DFT results

Crystal  Symmetry  Case  Functional  Conduction-electron plasma energy [eV]
MgHf₃S₆  C2/m, No. 12  wavelength: 633, thickness: 10  PBEsol, from the optical spectrum  3.94